First-principles data

We ran optB88-vdW on TeBr3 (No. 8) (at 1.5 GPa) (remark: without LO-TO splitting) and found that its maximum zone-center phonon frequency (no LO-TO splitting) is 213 cm-1.
We ran r2SCAN+rVV10 with HSE06 band edges on N on Te's site in AgZnInTe3 (Cm) (site 2a at 0.17 0 0.94, in the growth that favours it most) and found that its E_f(q = 0, E_F = E_VBM) is 3.10 eV and its E_f(q = -1, E_F = E_VBM) is 3.13 eV.
We ran PBEsol on a (10-10) film of Mg3Ir2PdIn3 (about 13 Å thick (on the ordered crystal's own axes)) and found that its calculated VBM–CBM gap is 0.0 eV.
When Rb3ScO6H6 (No. 167) is calculated with r2SCAN, the unsigned quadrupole coupling constant (QCC) of Sc is 4.16 MHz, the highest nuclear quadrupole resonance frequency of scandium is 0.892 MHz, the principal component of the electric field gradient at the oxygen site is 14.0 ×10²¹ V/m², the asymmetry parameter of the electric field gradient at O is 0.02, the unsigned quadrupole coupling constant (QCC) of O is 8.67 MHz and the highest nuclear quadrupole resonance frequency of oxygen is 2.60 MHz.
When Ni8GeSi7 (No. 2) is calculated with r2SCAN, the elastic shear modulus is 86.8 GPa and the modulus of elasticity in tension is 224 GPa.
When V3LaO9 (No. 20) is calculated with r2SCAN, the mean atomic volume is 16 Å^3/atom.
We ran r2SCAN on Mn5As4 (No. 36) and found that its magnetization M is 0.4 μB per atom.
When TlAc2PuO8 (P2/m) is calculated with r2SCAN, the per-atom electron population of the occupied Tl(6s) states is 0.9, the centroid of the occupied Tl 6s PDOS (E_VBM = 0) is -5.22 eV, the per-atom electron population of the occupied Tl(6p) states is 0.6, the centroid of the occupied Tl 6p PDOS (E_VBM = 0) is -2.86 eV, the per-atom electron population of the occupied Ac(6d) states is 1.0 and the centroid of the occupied Ac 6d PDOS (E_VBM = 0) is -2.67 eV.
When AlGa6 (No. 125) is calculated with r2SCAN, the Ga–Ga nearest-neighbor distance is 2.43 Å and the nearest-neighbour bond length d(Ga–Al) is 2.75 Å.
We ran PBEsol+U on barium nickel vanadate (No. 148) (remark: without LO-TO splitting) and found that its maximum zone-center phonon frequency (no LO-TO splitting) is 933 cm-1.
We ran r2SCAN+rVV10 on γ′-Cu3Al(001) on top of α2-Ti3Al(0001) and found that its ideal work of separation is 3.72 J m-2, its shortest interfacial contact distance is 2.48 Å and its contact potential V_c is 0.46 eV.
We ran band alignment in G0W0 (on r2SCAN's bands) on a (1 1 0)-oriented GaNaSi2O6 surface (No. 15) and found that its IP (G0W0, most stable surface) is 9.93 eV and its depth of the G0W0 conduction band minimum below the vacuum level at the most stable surface is 1.94 eV.